First-principles data

Formula	Space group	Method	Result	measured
FePdSb6	C2/m	r2SCAN+rVV10	G 57 GPa; Young's modulus E 142 GPa	-
NaMgP	P4/nmm	r2SCAN	G 25.0 GPa; Young's modulus E 62.2 GPa; Poisson coefficient 0.24; density 2.04 g/cm3; inverse volume compressibility 40.6 GPa; universal elastic anisotropy index 0.60	-
Fe5AlSi4	P4/mmm	r2SCAN	G 157 GPa; Young's modulus E 391 GPa; Poisson coefficient 0.25; density 6.71 g/cm3; inverse volume compressibility 258 GPa; universal elastic anisotropy index 0.03	-
ScCrC2	P6_3/mmc	r2SCAN+rVV10	G 143 GPa; Young's modulus E 345 GPa	-
Ni3Al9Si	P6_3/mmc	r2SCAN	G 53.5 GPa; Young's modulus E 141 GPa; Poisson coefficient 0.31; density 4.13 g/cm3; inverse volume compressibility 125 GPa; universal elastic anisotropy index 0.38	-
Cu16Be3Al2	Fm-3m	r2SCAN	G 44 GPa; Young's modulus E 121 GPa	-
ZrNbC2	P4/mmm	r2SCAN	G 197 GPa; Young's modulus E 475 GPa	Zr0.5Nb0.5C (alloy, Fm-3m): Young's modulus = 451 GPa (before irradiation)
La2FeZnC	P4/mmm	r2SCAN	G 38.7 GPa; Young's modulus E 99.3 GPa; Poisson coefficient 0.28; density 6.32 g/cm3; inverse volume compressibility 75.8 GPa; universal elastic anisotropy index 1.6	-
C6H18N4O4	P2_1/c	r2SCAN+rVV10	G 4.8 GPa; Young's modulus E 13.3 GPa; Poisson coefficient 0.37; density 1.38 g/cm3; inverse volume compressibility 15.6 GPa; universal elastic anisotropy index 6.2	-
BiCo4O8	C2/m	r2SCAN+U	G 70.9 GPa; Young's modulus E 180 GPa; Poisson coefficient 0.27; density 6.29 g/cm3; inverse volume compressibility 127 GPa; universal elastic anisotropy index 1.3	-
B19 MoIr	-	r2SCAN	G 182 GPa; Young's modulus E 462 GPa	-
Pd2SeS	P-4m2	r2SCAN	G 17 GPa; Young's modulus E 48 GPa	-
Eu2CoRu3Ge4	P-4m2	r2SCAN	G 61 GPa; Young's modulus E 152 GPa	-
ScOI	C2/m	r2SCAN+rVV10	G 20.5 GPa; Young's modulus E 52.0 GPa; Poisson coefficient 0.27; density 4.67 g/cm3; inverse volume compressibility 28.9 GPa; universal elastic anisotropy index 8.7	-
BaCaAg2	P4/mmm	r2SCAN	G 13.9 GPa; Young's modulus E 36.2 GPa; Poisson coefficient 0.30; density 5.57 g/cm3; inverse volume compressibility 30.8 GPa; universal elastic anisotropy index 0.45	-
Ta3W2Mo	P4/mmm	r2SCAN	G 74.2 GPa; Young's modulus E 203 GPa; Poisson coefficient 0.37; density 16.6 g/cm3; inverse volume compressibility 251 GPa; universal elastic anisotropy index 0.22	-